According to r²SCAN, a neutral P vacancy in Be2GeSiP4 (space group I-4) (P-rich) has a unrelaxed formation energy of 3.70 eV and a change of net moment of 1 μB.

At the r²SCAN level, a neutral Mg monovacancy (V$_\text{Mg}$) in MgCdO$_{2}$ (space group R$\bar{3}$m) (at the Mg-rich extreme) shows a unrelaxed formation energy of 9.53 eV.

According to r²SCAN+U, a neutral P monovacancy (V$_\text{P}$) in beta-CrPO$_{4}$ (at the P-rich extreme) has a unrelaxed formation energy of 14.63 eV and a change of net moment of 1 μB.

At the r²SCAN level, a neutral Ni monovacancy (V$_\text{Ni}$) in MgNi$_{3}$B$_{2}$ (space group P6$_{4}$22) (3d site (0.5, 0, 0.5), under Ni-rich conditions) shows a unrelaxed formation energy of 2.35 eV and a change of net moment of 0.0 μB.

According to r²SCAN, a neutral Cl monovacancy (V$_\text{Cl}$) in Pr$_{3}$UO$_{6}$Cl$_{3}$ (space group P6$_{3}$/m) (at the Cl-rich extreme) has a unrelaxed formation energy of 3.45 eV and a change of net moment without 4f moments of 1 μB.

According to r²SCAN+rVV10, a neutral Y vacancy in Y2MgSe4 (space group Fd-3m) (Y-rich) has a unrelaxed formation energy of 9.56 eV and a change of net moment of 1 μB.